Compound, Space group, System, Method, Remark, Result, lab value
Sr3Au4Ge4, Immm, -, DFT (r2SCAN), -, "Drude plasma frequency 3.64 eV; vF,rms 4.94 ×10⁵ m/s; λ × ρ0 21.1 ×10⁻¹⁶ Ω m²; minimum plasma frequency 2.43 eV; maximum plasma frequency 4.48 eV; electrical resistivity times electron mean free path (ρ·λ) for transport along the best axis 14.9 ×10⁻¹⁶ Ω m²", -
cubic TaRuFeIn, F-43m, -, DFT (PBEsol), -, elastic modulus C44 116.9 GPa; isotropic Poisson ratio (VRH) 0.297; longitudinal sound speed in the polycrystalline material 5.452 km/s; S-wave velocity of the polycrystalline material 2.932 km/s; Debye temperature derived from elastic moduli 396.8 K, -
tetragonal ZrTiSi, P4/nmm, -, DFT (r2SCAN), -, bulk modulus B 137 GPa, -
tetragonal SrCu2(BO3)2, I-42m, -, DFT (r2SCAN), -, energy above the convex hull 35 meV/atom; cohesive energy 5.65 eV/atom; ρ_calc 4.08 g/cm³, density = 4.1 g/cm³ (tetragonal)
Fe2NiPdN, P4/mmm, -, DFT (r2SCAN), -, Fermi-level DOS projected onto Fe 3d orbitals (per eV per Fe atom) 0.81; Fermi-level DOS projected onto Ni 3d orbitals (per eV per Ni atom) 0.80; Fermi-level DOS projected onto Pd 4d orbitals (per eV per Pd atom) 0.40; Fermi-level DOS projected onto N 2p orbitals (per eV per N atom) 0.14, -
GaAsO3, Pcca, -, r2SCAN shifted to the HSE06 gap, -, RI (long-wavelength limit) 2.02; high-frequency dielectric constant ε∞ 4.09; real refractive index (589 nm) 2.07; optical birefringence (λ → ∞) 0.188; birefringence Δn at 589 nm 0.209; Abbe value 28, -
monoclinic In2P2O7, P2_1/c, -, r2SCAN shifted to the HSE06 gap, -, RI (long-wavelength limit) 1.76; high-frequency dielectric constant ε∞ 3.11; real refractive index (589 nm) 1.80; optical birefringence (λ → ∞) 0.003; birefringence Δn at 589 nm 0.004; Abbe value 30, -
TiMo2Si2C5, P3m1, -, DFT (PBEsol), -, average DOS within approximately ±0.4 eV of the Fermi level 0.509 states/eV per atom, -
tetragonal ordered Mg0.2Zn0.8O, I4/mmm, -, DFT (PBEsol), -, average volume per atom 9.7 A^3/atom, -
monoclinic Sr2La3PaN6, C2/m, -, DFT (r2SCAN), -, Vzz at the Sr nucleus 2.93 ×10²¹ V/m²; Sr-site field-gradient asymmetry parameter 0.22; magnitude of the Sr quadrupole coupling constant 21.6 MHz; highest-frequency Sr NQR line 3.59 MHz; Vzz at the Pa nucleus -26.1 ×10²¹ V/m²; Pa-site field-gradient asymmetry parameter 0.22, -
rhombohedral K7LiPb8O12, R3, -, DFT (r2SCAN), -, ρ_calc 6.11 g/cm³; energy relative to competing phases 33 meV/atom; cohesive energy 3.68 eV/atom, -
amorphous SiO2, -, interstitial Pt, hybrid DFT (HSE06), this method failed its lab check; a learned potential made the glass; HSE06 spreads holes too much in silica, "CTL standard deviation across sites, (+2/+1), relative to E_VBM 0.19 eV; CTL standard deviation across sites, (+1/0), relative to E_VBM 0.16 eV; CTL standard deviation across sites, (0/-1), relative to E_VBM 0.45 eV", -
triclinic In2Ga2Sn3, P-1, -, DFT (PBEsol), -, E_f 0.03 eV/atom, -
orthorhombic Mn3O5F, Pmn2_1, -, r2SCAN+U, -, magnetisation μ0M 1.32 T; spin polarization at EF 100 %, -
Sr2FeO3S, P4/nmm, -, hybrid DFT (HSE06), -, calculated bandgap Eg for a single spin orientation 1.80 eV, -
orthorhombic ordered Sc7Hf0.5Zr0.5, Amm2, -, DFT (r2SCAN), -, N(EF) with SOC 0.87 per eV per atom; E_coh (SOC) 4.23 eV/atom, -
Mg3Pd4Al2, P-3m1, -, DFT (r2SCAN), -, average DOS within approximately ±0.2 eV of the Fermi level 0.335 states/eV per atom, -
trigonal TlSiS3, P-31m, "(0001) biaxial strain, ε = +1%", vdW-DF3-opt1, -, lowest Γ-point phonon frequency excluding acoustic modes (imaginary reported as negative) 24.95 cm^-1, -
Fm-3m NaCl(100) on Cmcm Sr3Sn2O7(100), -, -, r2SCAN+rVV10, -, work of separation W_sep 0.92 J/m^2; shortest interatomic distance across the interface 2.35 Å; dipole potential step across the interface 1.18 eV, -
LaCuS2, Pnma, -, DFT (r2SCAN), -, energy above the convex hull 78 meV/atom; cohesive energy 5.06 eV/atom; ρ_calc 4.73 g/cm³, "LaCuS2 (monoclinic, P21/c): density = 5.29 g/cm³ (single crystal, directly measured density)"
Ru2CoCu, R-3m, -, hybrid DFT (HSE06), -, average DOS within approximately ±0.2 eV of the Fermi level 0.468 states/eV per atom; spin polarization ratio near the Fermi energy -16.36 %; maximum atom-resolved spin moment 2.200 Bohr magnetons, -
trigonal Ga7AlN4P4, P3m1, strained +2.25% in shear between [0001] and [11-20], DFT (r2SCAN), -, energy difference ΔE with respect to the unstrained lattice 1.397 meV/atom; shear component of the stress tensor 1.271 GPa, -
monoclinic BaAg2GeF8, P2/m, -, hybrid DFT (HSE06), -, high-frequency dielectric constant ε∞ 2.34; refractive index n 1.53; optical birefringence 0.025; electronic zero-frequency reflectivity R(0) 0.044; electronic dipole polarizability 13.6 Å³ per formula unit, -
orthorhombic GeSi2, Imma, -1% axial strain in the [010] direction, DFT (r2SCAN), -, lowest Γ-point phonon frequency excluding acoustic modes (imaginary reported as negative) 109.5 cm^-1; average κL at 300 K 59.89 W m-1 K-1; average lattice thermal conductivity of the isotopically pure crystal at 300 K 67.53 W m-1 K-1, -
Ag2HgSiTe4, I-4, "temperature: 600, bands: hse06, carriers: electrons, doping: 19", strained cells' stresses (r2SCAN), -, longitudinal elastic constant supplied to AMSET 63 GPa, -
tetragonal La3AuGa2, P4/mmm, "(001) biaxial strain, ε = -1.5%", DFT (PBEsol), -, lowest Γ-point phonon frequency excluding acoustic modes (imaginary reported as negative) 50.64 cm^-1, -
cubic Fr6BaCl8, Fm-3m, -, r2SCAN+rVV10, -, energy spacing of the two uppermost valence bands 0.00 eV, -
orthorhombic CaPa2F11, Ibam, -, DFT (r2SCAN), -, DOS at EF 0.57 per eV per atom, -
RbLuS2, R-3m, holes, HSE06 + spin-orbit coupling, -, 600 K Seebeck coefficient when doped to 1e+18 carriers per cubic centimeter 607 μV K⁻¹; 600 K Seebeck coefficient when doped to 1e+19 carriers per cubic centimeter 411 μV K⁻¹; 600 K Seebeck coefficient when doped to 1e+20 carriers per cubic centimeter 228 μV K⁻¹; 600 K Seebeck coefficient when doped to 1e+21 carriers per cubic centimeter 87 μV K⁻¹, -
ScCoPtSn, F-43m, -, DFT (r2SCAN), -, unscreened free-electron (Drude) plasma energy 3.10 eV; lowest volume plasmon energy Ep 13.82 eV; solar energy absorption of an opaque layer 50 %; luminous transmittance T_lum for a 10 nm thin film 18 %; interband ε2 averaged over 800–2500 nm 7.7, -
monoclinic Sb2Se3, P2_1/m, "(100) surface, Se termination above SbSe, from the bulk band edges", hybrid DFT (HSE06), -, surface EA 4.53 eV, Sb2Se3 (Pnma): surface electron affinity = 4.15 eV
tetragonal Ti4WC5, I4/m, -, DFT (r2SCAN), -, elastic shear modulus 221 GPa; Young's modulus (Y) 530 GPa, -